When trigonal PbSi2Ge3 [P3m1, #156] is calculated with PBE, the volume of the unit cell is 152.5 Å³ and the number of atoms in the cell is 6.
We ran PBE on rhombohedral Cu2SnS4 [R-3m, #166] and found that its conventional cell volume (hexagonal axes) is 418.5 Å³ and its number of formula units Z is 3.